{"compound": "SrHfxSn1−xO3 (x = 0.875)", "space_group": "#140", "system": "statistically disordered mixed crystal", "method": "r2SCAN meta-GGA", "remark": "The cell didn't keep the structure that is given, since the atoms of one kind of site moved 0.33 Å together, so its values are those of a distorted form", "average Hf–O bond length [Å]": 2.08, "average Sn–O bond length [Å]": 2.06}